DFT results

Within r2SCAN, MgHf2ZrN (P4/mmm) is found to have a number of electrons in occupied 5d states per Hf atom of 3.0, a normalized first moment of the occupied Hf 5d projected density of states about E_F of -2.09 eV, a number of electrons in occupied 4d states per Zr atom of 3.1, a normalized first moment of the occupied Zr 4d projected density of states about E_F of -1.89 eV, a number of electrons in occupied 2p states per N atom of 4.1 and a normalized first moment of the occupied N 2p projected density of states about E_F of -5.29 eV.